PBEsol+DMFT gives intermetallic TiTa₂Mo [F4̄3m, cubic] a maximum dynamically screened moment of a d shell in the paramagnetic state of 0.204 μB, a maximum instantaneous local moment of a d shell of 1.775 μB and an effective mass enhancement of 1.088. PBEsol+DMFT predicts that the (100) surface of RuB (ruthenium monoboride) [Immm, orthorhombic] (4.3 Å thick) has a maximum dynamically screened moment of a d shell in the paramagnetic state of 0.211 μB, a maximum instantaneous local moment of a d shell of 1.542 μB and an effective mass enhancement of 1.241. PBEsol+DMFT gives CuAl2-type iron distannide (under +3% shear between [100] and [001]) a maximum dynamically screened moment of a d shell in the paramagnetic state of 1.172 μB, a maximum instantaneous local moment of a d shell of 2.003 μB and an effective mass enhancement of 3.140. PBEsol+DMFT gives Mn2Fe3 [Fmmm] (at 3 GPa) a maximum dynamically screened moment of a d shell in the paramagnetic state of 1.610 μB and a maximum instantaneous local moment of a d shell of 2.265 μB. PBEsol+DMFT predicts that MnRu2Sn [R-3m] (on the lattice of MnRu2Ga) has a maximum dynamically screened moment of a d shell in the paramagnetic state of 3.125 μB and a maximum instantaneous local moment of a d shell of 3.375 μB. PBEsol+DMFT gives MoMn₂S₂Se₄ [P3m1, trigonal] a maximum dynamically screened moment of a d shell in the paramagnetic state of 2.750 μB and a maximum instantaneous local moment of a d shell of 3.113 μB. PBEsol+DMFT gives ordered V₂NbMo₀.₅W₀.₅Se₈ [Amm2, orthorhombic] a maximum dynamically screened moment of a d shell in the paramagnetic state of 0.737 μB, a maximum instantaneous local moment of a d shell of 1.929 μB and an effective mass enhancement of 1.583. PBEsol+DMFT predicts that Cr3S4 [R-3] (at 2 GPa) has a maximum dynamically screened moment of a d shell in the paramagnetic state of 0.327 μB, a maximum instantaneous local moment of a d shell of 1.985 μB and an effective mass enhancement of 1.303. PBEsol+DMFT gives intermetallic Cu₃Ni₃Li₂ [R3̄m, rhombohedral] (2/2 superlattice) a maximum dynamically screened moment of a d shell in the paramagnetic state of 0.270 μB, a maximum instantaneous local moment of a d shell of 0.990 μB and an effective mass enhancement of 2.009. PBEsol+DMFT predicts that Co₄Ga₃Ge (cobalt gallium germanide) [P4/mmm, tetragonal] has a maximum dynamically screened moment of a d shell in the paramagnetic state of 0.310 μB and a maximum instantaneous local moment of a d shell of 1.375 μB. PBEsol+DMFT gives TiNiGe (titanium nickel germanide) [Pnma, orthorhombic] (biaxial ε∥ = -0.75%, (001) plane) a maximum dynamically screened moment of a d shell in the paramagnetic state of 0.075 μB, a maximum instantaneous local moment of a d shell of 1.627 μB and an effective mass enhancement of 1.221. PBEsol+DMFT gives intermetallic Sc₂OsNi [P4/mmm, tetragonal] a maximum dynamically screened moment of a d shell in the paramagnetic state of 0.040 μB, a maximum instantaneous local moment of a d shell of 0.994 μB and an effective mass enhancement of 1.076. PBEsol+DMFT gives NbZrTa₂Si₂ (niobium zirconium tantalum silicide) [I4mm, tetragonal] a maximum dynamically screened moment of a d shell in the paramagnetic state of 0.066 μB, a maximum instantaneous local moment of a d shell of 1.731 μB and an effective mass enhancement of 1.028. PBEsol+DMFT predicts that ZrNi2P2 [I4/mmm] (-1% biaxial strain in the (100) plane) has a maximum dynamically screened moment of a d shell in the paramagnetic state of 0.000 μB, a maximum instantaneous local moment of a d shell of 0.950 μB and an effective mass enhancement of 1.071. PBEsol+DMFT gives intermetallic MnFe₂Pt₃ [P2/m, monoclinic] (remark: not the ground state) a maximum dynamically screened moment of a d shell in the paramagnetic state of 3.744 μB and a maximum instantaneous local moment of a d shell of 3.880 μB. PBEsol+DMFT gives intermetallic Ti₅MnIr₆ [Immm, orthorhombic] a maximum dynamically screened moment of a d shell in the paramagnetic state of 2.143 μB and a maximum instantaneous local moment of a d shell of 2.791 μB.